Calculated properties

We ran r2SCAN meta-GGA on zinc aluminate spinel (at 300 K) and found that its lattice contribution to the thermal conductivity is 29 W m-1 K-1, its κ_lat without phonon-isotope scattering is 30 W m-1 K-1, its lattice contribution to the thermal conductivity with 100 nm grains is 15 W m-1 K-1, its phonon thermal diffusivity Dph is 9.8 mm²/s, its ρc_v is 2.98 MJ/(m³ K) and its heat-capacity-weighted anharmonic linewidth (% of frequency) is 0.79. In the lab, it shows a thermal conductivity of 27.3 W/(m K) (ceramic, 97.0% dense, xenon flash).

We ran r2SCAN meta-GGA on tetragonal LaOF (space group P4/nmm) (at 600 K) and found that its lattice contribution to the thermal conductivity is 3.5 W m-1 K-1, its κ_lat without phonon-isotope scattering is 3.5 W m-1 K-1, its lattice contribution to the thermal conductivity with 100 nm grains is 2.9 W m-1 K-1, its phonon thermal diffusivity Dph is 1.4 mm²/s, its ρc_v is 2.47 MJ/(m³ K) and its heat-capacity-weighted anharmonic linewidth (% of frequency) is 5.5.

We ran r2SCAN+U on CoSnB2O6 (space group #148) (at 600 K) and found that its lattice contribution to the thermal conductivity is 7.2 W m-1 K-1, its κ_lat without phonon-isotope scattering is 7.4 W m-1 K-1, its lattice contribution to the thermal conductivity with 100 nm grains is 5.3 W m-1 K-1, its phonon thermal diffusivity Dph is 2.0 mm²/s, its ρc_v is 3.62 MJ/(m³ K) and its heat-capacity-weighted anharmonic linewidth (% of frequency) is 2.0.

We ran r2SCAN meta-GGA on Sr2CuO2F2 (space group I4/mmm) (at 300 K) and found that its phonon thermal conductivity along the a axis is 8.5 W m-1 K-1, its phonon thermal conductivity along b is 8.5 W m-1 K-1 and its phonon thermal conductivity parallel to c is 4.9 W m-1 K-1.

We ran r2SCAN+rVV10 on Ga2CaBa2As4 (space group #12) (at 600 K) and found that its phonon thermal conductivity along the a axis is 0.80 W m-1 K-1, its phonon thermal conductivity along b is 1.5 W m-1 K-1 and its phonon thermal conductivity parallel to c is 0.73 W m-1 K-1.

We ran r2SCAN+U on NiMg31O32 (space group #221) (at 600 K) and found that its lattice contribution to the thermal conductivity is 19 W m-1 K-1, its κ_lat without phonon-isotope scattering is 19 W m-1 K-1, its lattice contribution to the thermal conductivity with 100 nm grains is 11 W m-1 K-1, its phonon thermal diffusivity Dph is 4.5 mm²/s, its ρc_v is 4.11 MJ/(m³ K) and its heat-capacity-weighted anharmonic linewidth (% of frequency) is 2.0.

We ran r2SCAN meta-GGA on SnCr4S8 (space group #216) (at 600 K) and found that its lattice contribution to the thermal conductivity is 6.6 W m-1 K-1, its κ_lat without phonon-isotope scattering is 6.6 W m-1 K-1, its lattice contribution to the thermal conductivity with 100 nm grains is 3.8 W m-1 K-1, its phonon thermal diffusivity Dph is 3.2 mm²/s, its ρc_v is 2.04 MJ/(m³ K) and its heat-capacity-weighted anharmonic linewidth (% of frequency) is 1.4.

When eta-TiNi3 (space group P63/mmc) (at 600 K) is calculated with r2SCAN meta-GGA (remark: metallic, and in good metals electrons carry most of the heat; by r2SCAN, their part is 31 W/(m K) at 300 K; the lattice part leaves out scattering by electrons, so may be too high), the lattice contribution to the thermal conductivity is 8.3 W m-1 K-1, the κ_lat without phonon-isotope scattering is 8.7 W m-1 K-1, the lattice contribution to the thermal conductivity with 100 nm grains is 7.0 W m-1 K-1, the phonon thermal diffusivity Dph is 2.3 mm²/s, the ρc_v is 3.56 MJ/(m³ K) and the heat-capacity-weighted anharmonic linewidth (% of frequency) is 0.91.

We ran r2SCAN meta-GGA on Mg2Te2O7 (space group Cm) (at 300 K) and found that its phonon thermal conductivity along the a axis is 4.5 W m-1 K-1, its phonon thermal conductivity along b is 3.2 W m-1 K-1 and its phonon thermal conductivity parallel to c is 3.0 W m-1 K-1.

When PtPdS2 (space group #47) (at 600 K) is calculated with r2SCAN meta-GGA, the lattice contribution to the thermal conductivity is 24 W m-1 K-1, the κ_lat without phonon-isotope scattering is 25 W m-1 K-1, the lattice contribution to the thermal conductivity with 100 nm grains is 13 W m-1 K-1, the phonon thermal diffusivity Dph is 11 mm²/s, the ρc_v is 2.13 MJ/(m³ K) and the heat-capacity-weighted anharmonic linewidth (% of frequency) is 0.68.

We ran r2SCAN+rVV10 on BiAl2P (space group #122) (at 600 K) and found that its phonon thermal conductivity along the a axis is 10 W m-1 K-1, its phonon thermal conductivity along b is 10 W m-1 K-1 and its phonon thermal conductivity parallel to c is 8.6 W m-1 K-1.

We ran r2SCAN meta-GGA on TbMoO4Cl (space group C2/m) (at 300 K) and found that its lattice contribution to the thermal conductivity is 2.0 W m-1 K-1, its κ_lat without phonon-isotope scattering is 2.0 W m-1 K-1, its lattice contribution to the thermal conductivity with 100 nm grains is 1.7 W m-1 K-1, its phonon thermal diffusivity Dph is 1.1 mm²/s, its ρc_v is 1.88 MJ/(m³ K) and its heat-capacity-weighted anharmonic linewidth (% of frequency) is 4.3.